Simulation summary

Compound, Symmetry, Method, Result
Sr₂LaAgF₈, "I4/mmm, tetragonal", r2SCAN meta-GGA, unit-cell volume 386.3 Å³; number of formula units Z 2
In₂PAs, "P3m1, trigonal", DFT (PBEsol), volume of the unit cell 213.9 Å³; number of formula units Z 2
RbMnO₂, "C2/m, monoclinic", r2SCAN+rVV10, volume of the unit cell (8 atoms) 112.1 Å³
CuHgAlSe₃, "Cm, monoclinic", HSE06 hybrid DFT, cell volume V 290.5 Å³; number of formula units Z 2
SrTlO6I, P312, DFT (PBEsol), cell volume (9 atoms) 137.6 Å³
ScMo₂AlIn₃, "Fmm2, orthorhombic", r2SCAN meta-GGA, cell volume (28 atoms) 535.9 Å³
TlBiO₂, "P2₁/m, monoclinic", DFT (PBEsol), volume of the conventional unit cell 162.5 Å³; number of atoms in the cell 8; volume per atom 20.31 Å³
Zr₂GeTe, "R3m, rhombohedral", r2SCAN meta-GGA, "unit cell volume (hexagonal axes, 12 atoms) 272.0 Å³; volume per atom 22.67 Å³"
CdCl₂ (cadmium(II) chloride), "P3̄m1, trigonal", r2SCAN+D4, cell volume V 74.75 Å³; number of atoms in the cell 3
Cd₂Be₄S₃Se₃, "P3m1, trigonal", vdW-DF3-opt2, unit cell volume (12 atoms) 230.0 Å³
DyCuPb, "F4̄3m, cubic", DFT (PBEsol), unit cell volume (12 atoms) 274.3 Å³; volume per atom 22.86 Å³
Ni₂Cu₅, "C2/m, monoclinic", r2SCAN meta-GGA, cell volume 155.2 Å³; number of atoms in the cell 14
Be₂Ge₂AsP₃, "C2, monoclinic", r2SCAN meta-GGA, conventional cell volume 289.0 Å³; number of formula units Z 2
MgZr₃Ti, "C2/m, monoclinic", r2SCAN meta-GGA, volume of the unit cell 437.4 Å³; number of atoms in the cell 20; volume per atom 21.87 Å³
CaBiO₂I, "I4mm, tetragonal", MACE-MPA-0 (machine-learned potential), unit cell volume 221.8 Å³; number of formula units Z 2; volume per atom 22.18 Å³
Cs₂NaLiSe₂, "P4̄m2, tetragonal", r2SCAN meta-GGA, unit cell volume (6 atoms) 190.0 Å³